Computed values

| compound | space group | theory | remark | result |
|---|---|---|---|---|
| 3R-LiTiS2 | - | r2SCAN | - | unit cell volume (hexagonal axes) 195.0 Å³; number of atoms in the cell 12 |
| T′-phase La2CuO4 | - | LDA | - | unit cell volume (Z = 2) 193.9 Å³ |
| Ta3Os | Pm-3n | PBE | - | unit cell volume 137.8 Å³; number of atoms in the cell 8 |
| Tl2Nb4O11 | P2_1/m | r2SCAN | - | unit cell volume 565.8 Å³; number of formula units Z 2 |
| LaPt5 | P6/mmm | r2SCAN | - | unit cell volume 112.0 Å³; number of formula units Z 1 |
| Ba2SrSn3O9 | P-3m1 | PBE | - | unit cell volume (Z = 1) 216.5 Å³ |
| K3Ta2AsS11 | Cc | r2SCAN+D3 | - | unit cell volume 1653 Å³; number of atoms in the cell 68; volume per atom 24.31 Å³ |
| Cs2GaVF6 | R-3m | r2SCAN+U | - | unit cell volume (hexagonal axes, 30 atoms) 547.5 Å³ |
| Ga4O5 | Pc | r2SCAN | - | unit cell volume 846.0 Å³; number of formula units Z 8; volume per atom 11.75 Å³ |
| double perovskite Sr2YTaO6 | - | r2SCAN | - | unit cell volume (20 atoms) 281.8 Å³ |
| Np4PuS5 | I4/m | r2SCAN | - | unit cell volume 451.4 Å³; number of formula units Z 2; volume per atom 22.57 Å³ |
| Cr4N | Fdd2 | PET-OMat-S (machine-learned potential) | - | unit cell volume (40 atoms) 418.4 Å³ |
| RbSnP | R3m | PBEsol+D3 | - | unit cell volume (hexagonal axes, 9 atoms) 267.4 Å³; volume per atom 29.71 Å³ |
| AgCuPdAl | F-43m | r2SCAN | - | unit cell volume 228.7 Å³; number of atoms in the cell 16 |
| Bi2Sc4O9 | P1 | r2SCANh | - | unit cell volume 216.0 Å³; number of atoms in the cell 15 |
| Sc2Si3 | Fdd2 | PBEsol | - | unit cell volume 645.5 Å³; number of atoms in the cell 40 |
| Na2Pb2Cl3I3 | P-4m2 | LDA | - | unit cell volume 384.5 Å³; number of formula units Z 1; volume per atom 38.45 Å³ |
| PbSb2Te4 | I-4m2 | PBE | - | unit cell volume 496.4 Å³; number of formula units Z 2; volume per atom 35.46 Å³ |
| FeNi2HgN | P4/mmm | LDA | - | unit cell volume 54.75 Å³; number of atoms in the cell 5; volume per atom 10.95 Å³ |
| SrMnN2 | Cmce | r2SCAN | - | unit cell volume 458.2 Å³; number of atoms in the cell 32; volume per atom 14.32 Å³ |
| tetragonal HfH2 | - | r2SCAN | - | unit cell volume 51.35 Å³; number of atoms in the cell 6 |
| Au2ZnSiS2Te2 | C2 | B3LYP | - | unit cell volume 458.4 Å³; number of atoms in the cell 16; volume per atom 28.65 Å³ |
| Bi2FeAlO6 | R3 | PBE | not the ground state | unit cell volume (hexagonal axes, 30 atoms) 369.9 Å³ |
| CrGe2 | I4/mmm | PBEsol | - | unit cell volume 80.78 Å³; number of atoms in the cell 6 |
| LiFeTi2O6 | R3 | HSE06 | not the ground state | unit cell volume (hexagonal axes, Z = 3) 300.2 Å³; volume per atom 10.01 Å³ |
| MgCdSi2As4 | I-4 | HSEsol | - | unit cell volume 369.6 Å³; number of formula units Z 2 |
| Cs3ScBr6 | Fm-3m | r2SCAN | - | unit cell volume (Z = 4) 1741 Å³; volume per atom 43.51 Å³ |
| Ba2MgIn3 | Cm | r2SCAN | - | unit cell volume (12 atoms) 396.9 Å³ |
| ZrNH | R-3m | r2SCAN | - | unit cell volume (hexagonal axes, Z = 6) 196.6 Å³ |
| Cu5ZnGa2 | I4/mmm | r2SCAN | - | unit cell volume (Z = 2) 199.4 Å³ |
| Co4AgAl5 | P4/mmm | r2SCAN | - | unit cell volume 122.4 Å³; number of atoms in the cell 10 |
| MgAg2Sn | P4/mmm | r2SCAN | - | unit cell volume (4 atoms) 77.72 Å³ |